Computed values

formula, space group, method, remark, result
Ca₂VF₈, C2/m, r2SCAN+U, -, stiffness coefficient c46 13.2 GPa
Sr₄CaAg, P4/mmm, r2SCAN, -, stiffness coefficient c11 33.5 GPa; stiffness coefficient c12 2.7 GPa; stiffness coefficient c13 13.8 GPa; stiffness coefficient c33 19.0 GPa; stiffness coefficient c44 9.5 GPa; stiffness coefficient c66 1.9 GPa
Sc₂AuSi₂, C2/m, r2SCAN, -, stiffness coefficient c44 62.7 GPa; stiffness coefficient c55 65.6 GPa; stiffness coefficient c66 66.5 GPa; stiffness coefficient c15 3.6 GPa; stiffness coefficient c25 10.7 GPa; stiffness coefficient c35 7.8 GPa
Zn₂NiMn₃O₈, C2/m, r2SCAN+U, -, stiffness coefficient c46 21.8 GPa
Ta₄N₅, I4/m, r2SCAN, -, stiffness coefficient c11 588 GPa; stiffness coefficient c12 145 GPa; stiffness coefficient c13 153 GPa; stiffness coefficient c33 755 GPa; stiffness coefficient c44 142 GPa; stiffness coefficient c66 176 GPa
SrCu₂SeS, Cmcm, r2SCAN, -, stiffness coefficient c11 117 GPa; stiffness coefficient c12 39.3 GPa; stiffness coefficient c13 62.4 GPa; stiffness coefficient c22 112 GPa; stiffness coefficient c23 51.9 GPa; stiffness coefficient c33 90.2 GPa
NiMn₂Se₃, P2₁/m, r2SCAN+rVV10, -, stiffness coefficient c44 27.4 GPa; stiffness coefficient c55 25.7 GPa; stiffness coefficient c66 18.5 GPa; stiffness coefficient c15 -4.1 GPa; stiffness coefficient c25 -0.6 GPa; stiffness coefficient c35 -0.1 GPa
MnRhSi, Pnma, r2SCAN, -, stiffness coefficient c11 170 GPa; stiffness coefficient c12 106 GPa; stiffness coefficient c13 117 GPa; stiffness coefficient c22 252 GPa; stiffness coefficient c23 144 GPa; stiffness coefficient c33 316 GPa
Zn₂TeSe, Cm, r2SCAN+rVV10, -, stiffness coefficient c11 108 GPa; stiffness coefficient c12 31.0 GPa; stiffness coefficient c13 38.9 GPa; stiffness coefficient c22 102 GPa; stiffness coefficient c23 44.3 GPa; stiffness coefficient c33 93.8 GPa
CuAg₄Ga₂, Cmmm, r2SCAN, -, stiffness coefficient c44 48.7 GPa; stiffness coefficient c55 16.6 GPa; stiffness coefficient c66 50.8 GPa
K2Au2SnS4, P-1, r2SCAN+rVV10, -, stiffness coefficient c44 16.2 GPa; stiffness coefficient c55 6.8 GPa; stiffness coefficient c66 6.7 GPa; stiffness coefficient c14 3.0 GPa; stiffness coefficient c15 0.2 GPa; stiffness coefficient c16 -2.3 GPa
Sr3CuSb2O9, C2/m, r2SCAN, elastically unstable, stiffness coefficient c11 274 GPa; stiffness coefficient c12 87.4 GPa; stiffness coefficient c13 92.6 GPa; stiffness coefficient c22 242 GPa; stiffness coefficient c23 81.8 GPa; stiffness coefficient c33 278 GPa